DFT (PBEsol) predicts that HfSc3Ga4Sb4 (I4mm) has a N(E) within ~0.4 eV of EF of 0.439 states/eV per atom, a modulus of rigidity (Hill average) of 28.97 GPa, a Young's modulus (Voigt–Reuss–Hill average) of 76.92 GPa, an elastic stiffness coefficient c11 of 174.9 GPa, an elastic stiffness coefficient c12 of 29.58 GPa and an elastic stiffness coefficient c13 of 35.00 GPa. DFT (PBEsol) predicts that Sb substituting for Sn (site 1 of 4) in Ba2Ga3Sn5 (C222) (1 in 15) has a N(E) within ~0.4 eV of EF of 0.433 states/eV per atom. hybrid DFT (HSE06) gives Hf4AgCu (P4/mmm) a N(E) within ~0.4 eV of EF of 0.371 states/eV per atom. r2SCAN-L gives the point defect Sc(Ta) in theta-TaN (1 out of 18) a N(E) within ~0.4 eV of EF of 0.270 states/eV per atom. DFT (LDA) predicts that Ni5Sb (Cmmm) has a N(E) within ~0.4 eV of EF of 1.351 states/eV per atom. DFT (LDA) gives TaCo4Cu (F-43m) a N(E) within ~0.4 eV of EF of 1.334 states/eV per atom, a spin polarization around the Fermi energy of -42.01 % and a largest local magnetic moment (spin contribution) of 0.742 μB. DFT (PBEsol) gives TiAl3Ir4Co16 (P-43m) a N(E) within ~0.4 eV of EF of 1.235 states/eV per atom, a spin polarization around the Fermi energy of -56.94 %, a largest local magnetic moment (spin contribution) of 1.531 μB and a ΔE_mix vs. F-43m TiIrCo4 and F-43m AlIrCo4 of 0.576 meV atom⁻¹. r2SCAN+SOC gives Ti10CuSb5 (C2) a N(E) within ~0.4 eV of EF of 0.844 states/eV per atom.